r2SCAN+rVV10 gives the magnesium mercury selenide MgHg4Se5 (I-4m2, No. 119) a mean Bader charge on magnesium atoms of 1.65 e, a mean Bader charge on mercury atoms of 0.43 e and a mean Bader charge on selenium atoms of -0.67 e.
r2SCAN predicts that L12 Fe3Ga has a mean atoms-in-molecules (AIM) basin volume for Fe of 11.8 Å3 and a mean atoms-in-molecules (AIM) basin volume for Ga of 13.0 Å3.
r2SCAN+U + spin-orbit coupling gives CdCl2-type NiO2 (remark: The undoped crystal's own electrons and holes change the coefficient by 10 μV/K or more up to 10¹⁸ per cm³ at 900 K, and the second set's often at heavier doping and lower temperature too. Those values hang on the gap, and on giving electrons and holes the same relaxation time. HSE06 gives these bands a gap of 2.56 eV) a 900 K thermoelectric power (TEP) without doping of -477 uV/K.
PET-OMat-S (machine-learned potential) predicts that CaPb2SnTe4 (P2/m) (-1.2% uniaxial strain along [001]) (remark: without LO-TO splitting) has a highest-frequency Γ mode without LO–TO splitting of 157 cm-1.
r2SCAN+rVV10 predicts that the potassium mercury gold bromide KHg2AuBr8 (P-1, No. 2) has a cell volume per atom of 33.1 Å^3/atom.
PBEsol+D3(BJ) predicts that Hg2SiTe4 (I-42m) has a ΔE_f of 0.00 eV per atom.
r2SCAN predicts that the zinc molybdenum oxide ZnMo2O7 (P21, No. 4) has a cell volume per atom of 15.0 Å^3/atom.
r2SCAN gives NbZrCN (R3m, No. 160) a ΔE_f of -1.26 eV per atom.
r2SCAN predicts that the cesium lithium titanium oxide Cs2Li2TiO4 (P-1, No. 2) (at 300 kelvin) has a 50% quantile of the κ_L-weighted phonon frequency distribution for a 100 nm grain size of 36 cm-1 and a 90% quantile of the κ_L-weighted phonon frequency distribution for a 100 nm grain size of 290 cm-1.
HSE06 gives the cesium strontium chromium bromide Cs3SrCr2Br9 (P-3m1, No. 164) a calculated band gap of 1.55 eV.
r2SCAN gives the (121) surface plane of tungsten carbide W2C (Pbcn, No. 60) a surface energy of 2.87 J m⁻².
PBEsol gives the gadolinium copper oxide Gd3CuO6 (P-1, No. 2) a bulk modulus B of 135 GPa.
r2SCAN predicts that Y3RuSe2 (Immm) has a net spin moment of 0.00 μB per atom.
r2SCAN predicts that v_{S}^{×} (site 1 of 3) in Ge8S3Se4Te (Cm, No. 8) (48-atom cell, μ_i = μ_i(pure element)) (remark: doubtful: it includes the strain energy of another functional's geometry) has a ΔE_f of 2.32 eV.
r2SCAN shifted to the HSE06 gap predicts that NaSm3GeS7 (P63, No. 173) has a long-wavelength limit of the optical refractive index n_∞ of 2.52, an ε_∞ of 6.34, a real part of the complex refractive index at 589 nm of 2.66, a long-wavelength birefringence of 0.022, a Δn(589 nm) of 0.024 and an Abbe no. of 14.
r2SCAN gives β-MnB ((100) biaxial strain, ε = +2%) (remark: without LO-TO splitting) a highest-frequency Γ mode without LO–TO splitting of 729 cm-1.
r2SCAN+U predicts that CeSiBO5 (P31, No. 144) has a net spin moment of 0.12 μB per atom.
r2SCAN gives Sc2Mg3Al3 (Pm) a L* value of 80, an a* coordinate in CIELAB color space of 1, a b* (CIELAB color) of 2 and a C* (CIELAB color) of 2.
HSE06 gives O_{i} in O63.64La18.18Si18.18 glass (remark: this method failed its lab check; a learned potential made the glass) a standard deviation over sites of the 0/-1 transition level above the valence band edge of 0.56 eV, a standard deviation over sites of the -1/-2 transition level above the valence band edge of 0.37 eV and a standard deviation over sites of the 0/-2 transition level above the valence band edge of 0.43 eV.
r2SCAN+SOC gives As_{S} in Cs2WSBr5 (I4mm, No. 107) (1 in every 4 substituted) (remark: doubtful: the average over energy may be far from the value at the Fermi level itself, and can even change the other way) a N(E) within ~0.4 eV of E_F of 0.305 states/eV per atom.
r2SCAN+rVV10 with HSE06 band edges gives Dy on Cd's site in Cd4ZnSe5 (R3m) (site 3a at 0 0 0, in the growth that favours it most) an E_f(q = +1, E_F = E_VBM) of -0.34 eV and an E_f(q = 0, E_F = E_VBM) of 1.21 eV.
DD-RSH-CAM gives monoclinic benzene (C6H6) a calculated band gap of 7.23 eV.
r2SCAN+rVV10 predicts that CsTa8Si2Te8 (P422, No. 89) has a mean surface energy of the equilibrium morphology of 0.24 J m⁻², an area fraction of the dominant facet family in the Wulff shape of 62 %, an equilibrium morphology flatness of 1, an elongation of the equilibrium morphology of 7.44, a Wulff crystal sphericity of 0.64 and an E_f of a 5 nm nanoparticle of -0.583 eV per atom.
r2SCAN predicts that Y6CO2N2 (C2/m, No. 12) has a bulk resistivity times mean free path along the axis where the product is largest of 32.9 ×10⁻¹⁶ Ω m².